Computed values

When a $\mathrm{N_{Te}}$ center in ScSiTe$_{3}$ in P$\bar{3}$1m is calculated with DFT-HSE06, the (-1/0) charge transition level above the VBM is 0.05 eV and the (-1/0) charge transition level below the CBM is 1.19 eV.
When a $\mathrm{Al_{Ga}}$ center in amorphous Ga$_{0.4}$O$_{0.6}$ (site average) is calculated with DFT-HSE06 (remark: this method missed its lab check; a learned potential made the glass; only 3 of 6 sites gave a value), the E$_{vert}$(+1→0) referenced to the valence band maximum is 2.09 eV and the vertical defect level below E$_{c}$, charge state +1 to 0 is 1.70 eV.